Computed values

Crystal, Space group, Case, Functional, Remark, Result
trigonal BaGeTeO6, P312, "Sb-on-Te substitution, at the chemical potential limit most favorable to the defect", r2SCAN with HSE06 band edges, further charges may be stable, formation energy E_f of the defect with charge +1 for a Fermi level at the top of the valence band 1.86 eV; formation energy E_f of the defect with charge 0 for a Fermi level at the top of the valence band 1.70 eV; formation energy E_f of the defect with charge -1 for a Fermi level at the top of the valence band 3.54 eV
Ca2Sb2S5, P21/c, "Pr on Ca's site, site 4e at 0.33 0.23 0.17, in the growth that favours it most", r2SCAN+rVV10 with HSE06 band edges, further charges may be stable, formation energy E_f of the defect with charge +1 for a Fermi level at the top of the valence band -0.82 eV; formation energy E_f of the defect with charge 0 for a Fermi level at the top of the valence band 1.01 eV; formation energy E_f of the defect with charge -1 for a Fermi level at the top of the valence band 3.25 eV
RhSbSe, P213, "I on Se's site, in the growth that favours it most", r2SCAN with HSE06 band edges, further charges may be stable, formation energy E_f of the defect with charge +1 for a Fermi level at the top of the valence band 0.95 eV; formation energy E_f of the defect with charge 0 for a Fermi level at the top of the valence band 2.09 eV
tetragonal indium aluminum antimonide In2AlSb3, I-4m2, "vacant In site, at the chemical potential limit most favorable to the defect", r2SCAN+rVV10 with HSE06 band edges, -, formation energy E_f of the defect with charge -2 for a Fermi level at the top of the valence band 2.93 eV; formation energy E_f of the defect with charge -3 for a Fermi level at the top of the valence band 3.48 eV
Li8Ta2O9, P-1, "interstitial Li, in the growth that favours it most", r2SCAN with HSE06 band edges, further charges may be stable, formation energy E_f of the defect with charge +1 for a Fermi level at the top of the valence band -3.02 eV; formation energy E_f of the defect with charge 0 for a Fermi level at the top of the valence band 1.81 eV
orthorhombic lanthanum tin sulfide La2SnS5, Pbam, "Er-on-La substitution, at the chemical potential limit most favorable to the defect", r2SCAN with HSE06 band edges, -, formation energy E_f of the defect with charge +2 for a Fermi level at the top of the valence band 1.29 eV; formation energy E_f of the defect with charge 0 for a Fermi level at the top of the valence band 0.44 eV
monoclinic BaAsSe3, P21/c, "S-on-Se substitution, Wyck. 4e, frac. coords 0.13 0.19 0.95, defect's lowest-energy growth limit", r2SCAN+rVV10 with HSE06 band edges, further charges may be stable, formation energy E_f of the defect with charge 0 for a Fermi level at the top of the valence band 0.00 eV
Nb2SiTe4, P21/c, "Te vacancy, site 4e at 0.38 0.52 0.62, in the growth that favours it most", r2SCAN+rVV10 with HSE06 band edges, -, formation energy E_f of the defect with charge 0 for a Fermi level at the top of the valence band 2.30 eV; formation energy E_f of the defect with charge -1 for a Fermi level at the top of the valence band 2.73 eV
chalcopyrite AgGaSe2, -, "interstitial H, at the chemical potential limit most favorable to the defect", r2SCAN+rVV10 with HSE06 band edges, -, formation energy E_f of the defect with charge +1 for a Fermi level at the top of the valence band 0.82 eV; formation energy E_f of the defect with charge -1 for a Fermi level at the top of the valence band 3.12 eV
orthorhombic AgZnPS4, Pna21, "vacant S site, 4a site, fractional coordinates 0.17, 0.95, 0.85, growth limit where the defect forms most readily", r2SCAN with HSE06 band edges, further charges may be stable, formation energy E_f of the defect with charge +2 for a Fermi level at the top of the valence band 0.12 eV; formation energy E_f of the defect with charge +1 for a Fermi level at the top of the valence band 0.72 eV; formation energy E_f of the defect with charge 0 for a Fermi level at the top of the valence band 1.55 eV
orthorhombic copper gold indium sulfide CuAuIn2S4, Fmm2, "vacant In site, at the chemical potential limit most favorable to the defect", r2SCAN with HSE06 band edges, -, formation energy E_f of the defect with charge +3 for a Fermi level at the top of the valence band 2.61 eV; formation energy E_f of the defect with charge +1 for a Fermi level at the top of the valence band 1.92 eV; formation energy E_f of the defect with charge -3 for a Fermi level at the top of the valence band 4.77 eV
SrZn2Sb2, P-3m1, "O on Sb's site, in the growth that favours it most", r2SCAN+rVV10 with HSE06 band edges, -, formation energy E_f of the defect with charge +1 for a Fermi level at the top of the valence band 2.02 eV; formation energy E_f of the defect with charge 0 for a Fermi level at the top of the valence band 1.43 eV; formation energy E_f of the defect with charge -1 for a Fermi level at the top of the valence band 1.44 eV
Rb2AgAs3Se6, P21/c, "interstitial H, in the growth that favours it most", r2SCAN+rVV10 with HSE06 band edges, -, formation energy E_f of the defect with charge +1 for a Fermi level at the top of the valence band 0.45 eV; formation energy E_f of the defect with charge 0 for a Fermi level at the top of the valence band 1.84 eV; formation energy E_f of the defect with charge -1 for a Fermi level at the top of the valence band 2.43 eV
orthorhombic barium platinum titanium oxide Ba4PtTi2O10, Cmce, "vacant Ba site, Wyckoff site 8f, x = 0, y = 0.23, z = 0.1, optimal growth conditions for forming this defect", r2SCAN with HSE06 band edges, further charges may be stable, formation energy E_f of the defect with charge -1 for a Fermi level at the top of the valence band 3.59 eV; formation energy E_f of the defect with charge -2 for a Fermi level at the top of the valence band 4.50 eV
scheelite-type ScVO4, I41/a, "interstitial H, in the growth that favours it most", r2SCAN with HSE06 band edges, -, formation energy E_f of the defect with charge +1 for a Fermi level at the top of the valence band -1.74 eV; formation energy E_f of the defect with charge 0 for a Fermi level at the top of the valence band 1.05 eV
triclinic sodium phosphide NaP15, P-1, "C-on-P substitution, 2i site at (0.02, 0.44, 0.34), under the growth conditions most favorable for the defect", r2SCAN+rVV10 with HSE06 band edges, -, formation energy E_f of the defect with charge 0 for a Fermi level at the top of the valence band 2.29 eV; formation energy E_f of the defect with charge -1 for a Fermi level at the top of the valence band 2.88 eV
sulvanite Cu3VS4, -, "Mg-on-Cu substitution, at the chemical potential limit most favorable to the defect", r2SCAN with HSE06 band edges, -, formation energy E_f of the defect with charge +1 for a Fermi level at the top of the valence band 0.53 eV; formation energy E_f of the defect with charge 0 for a Fermi level at the top of the valence band 1.58 eV; formation energy E_f of the defect with charge -1 for a Fermi level at the top of the valence band 3.23 eV
tetragonal ordered PbZr0.5Ti0.5O3, P4mm, "Tl-on-Pb substitution, at the chemical potential limit most favorable to the defect", r2SCAN with HSE06 band edges, -, formation energy E_f of the defect with charge +1 for a Fermi level at the top of the valence band 0.10 eV; formation energy E_f of the defect with charge -1 for a Fermi level at the top of the valence band 1.79 eV
C, Fd-3m, "P on C's site, in the growth that favours it most", r2SCAN with HSE06 band edges, further charges may be stable, formation energy E_f of the defect with charge +1 for a Fermi level at the top of the valence band 2.23 eV
orthorhombic calcium titanium oxide CaTi2O5, Pbam, "native Ti interstitial, at the chemical potential limit most favorable to the defect", r2SCAN with HSE06 band edges, further charges may be stable, formation energy E_f of the defect with charge +4 for a Fermi level at the top of the valence band -11.28 eV; formation energy E_f of the defect with charge +3 for a Fermi level at the top of the valence band -8.46 eV; formation energy E_f of the defect with charge +2 for a Fermi level at the top of the valence band -5.24 eV
triclinic C17H15N3O4S, P-1, "vacant H site, 2i site, fractional coordinates 0.18, 0.68, 0.92, in equilibrium with the competing phases the host would decompose into", r2SCAN+rVV10 with HSE06 band edges, -, formation energy E_f of the defect with charge +1 for a Fermi level at the top of the valence band 1.05 eV; formation energy E_f of the defect with charge 0 for a Fermi level at the top of the valence band 1.22 eV
orthorhombic strontium tin oxide SrSnO3, Imma, "Sb-on-Sn substitution, at the chemical potential limit most favorable to the defect", r2SCAN with HSE06 band edges, "further charges may be stable; The perfect crystal gains by a distortion that a defect or a carrier set off in another calculation, so it is probably unstable at 0 K, and these numbers are for the undistorted form", formation energy E_f of the defect with charge +1 for a Fermi level at the top of the valence band -2.99 eV
tetragonal BeGeN2, I-42d, "vacant Be site, at the chemical potentials of the host's decomposition phases", r2SCAN with HSE06 band edges, -, formation energy E_f of the defect with charge +4 for a Fermi level at the top of the valence band 4.48 eV; formation energy E_f of the defect with charge +3 for a Fermi level at the top of the valence band 4.29 eV; formation energy E_f of the defect with charge +2 for a Fermi level at the top of the valence band 4.44 eV; formation energy E_f of the defect with charge +1 for a Fermi level at the top of the valence band 4.88 eV; formation energy E_f of the defect with charge 0 for a Fermi level at the top of the valence band 5.89 eV; formation energy E_f of the defect with charge -1 for a Fermi level at the top of the valence band 7.21 eV
monoclinic AgMoO2(PO4), P21/c, "native O interstitial, at the chemical potential limit most favorable to the defect", r2SCAN with HSE06 band edges, -, formation energy E_f of the defect with charge 0 for a Fermi level at the top of the valence band 2.05 eV; formation energy E_f of the defect with charge -2 for a Fermi level at the top of the valence band 6.34 eV
paracostibite (CoSbS), -, "Br-on-S substitution, at the chemical potential limit most favorable to the defect", r2SCAN with HSE06 band edges, further charges may be stable, formation energy E_f of the defect with charge +1 for a Fermi level at the top of the valence band 1.29 eV; formation energy E_f of the defect with charge 0 for a Fermi level at the top of the valence band 2.27 eV
cubic PtIn6Ge2O9, Fm-3m, "Eu-on-In substitution, at the chemical potential limit most favorable to the defect", r2SCAN with HSE06 band edges, -, formation energy E_f of the defect with charge 0 for a Fermi level at the top of the valence band 1.90 eV; formation energy E_f of the defect with charge -1 for a Fermi level at the top of the valence band 3.63 eV
α-B, R-3m, "interstitial H, in the growth that favours it most", r2SCAN with HSE06 band edges, -, formation energy E_f of the defect with charge +1 for a Fermi level at the top of the valence band 1.60 eV; formation energy E_f of the defect with charge 0 for a Fermi level at the top of the valence band 3.13 eV; formation energy E_f of the defect with charge -1 for a Fermi level at the top of the valence band 4.22 eV
α-BaZn2As2, Pnma, "interstitial H, in the growth that favours it most", r2SCAN with HSE06 band edges, -, formation energy E_f of the defect with charge +1 for a Fermi level at the top of the valence band 1.46 eV; formation energy E_f of the defect with charge -1 for a Fermi level at the top of the valence band 1.94 eV
monoclinic ordered CuBSe0.5S1.5, C2, "vacant Se site, at the chemical potential limit most favorable to the defect", r2SCAN with HSE06 band edges, -, formation energy E_f of the defect with charge +2 for a Fermi level at the top of the valence band 1.29 eV; formation energy E_f of the defect with charge +1 for a Fermi level at the top of the valence band 2.24 eV; formation energy E_f of the defect with charge 0 for a Fermi level at the top of the valence band 2.32 eV; formation energy E_f of the defect with charge -1 for a Fermi level at the top of the valence band 3.69 eV; formation energy E_f of the defect with charge -2 for a Fermi level at the top of the valence band 5.70 eV
orthorhombic SrBiO2Br, Cmcm, "N-on-O substitution, at the chemical potential limit most favorable to the defect", r2SCAN with HSE06 band edges, -, formation energy E_f of the defect with charge +3 for a Fermi level at the top of the valence band 1.12 eV; formation energy E_f of the defect with charge +2 for a Fermi level at the top of the valence band 1.36 eV; formation energy E_f of the defect with charge 0 for a Fermi level at the top of the valence band 3.56 eV; formation energy E_f of the defect with charge -1 for a Fermi level at the top of the valence band 5.10 eV
spinel Y2MgS4, -, "Zr-on-Y substitution, at the chemical potential limit most favorable to the defect", r2SCAN with HSE06 band edges, further charges may be stable, formation energy E_f of the defect with charge +1 for a Fermi level at the top of the valence band -2.00 eV; formation energy E_f of the defect with charge 0 for a Fermi level at the top of the valence band 0.22 eV; formation energy E_f of the defect with charge -1 for a Fermi level at the top of the valence band 3.61 eV
Bi2TeO6, Cmce, "Bi vacancy, in equilibrium with the phases into which the crystal would decompose", r2SCAN with HSE06 band edges, "further charges may be stable; By its imaginary polar vibration the perfect crystal would distort at 0 K, and these numbers are for the undistorted form", formation energy E_f of the defect with charge +2 for a Fermi level at the top of the valence band 1.95 eV; formation energy E_f of the defect with charge +1 for a Fermi level at the top of the valence band 2.92 eV; formation energy E_f of the defect with charge 0 for a Fermi level at the top of the valence band 4.65 eV; formation energy E_f of the defect with charge -1 for a Fermi level at the top of the valence band 6.05 eV; formation energy E_f of the defect with charge -3 for a Fermi level at the top of the valence band 7.87 eV